DFT results

Compound & Symmetry & Case & Functional & Magnetization M [μ_B/atom] \\
\hline
MoCo2Pt & I4/mmm & at 5 GPa & optB88-vdW & 0.00 \\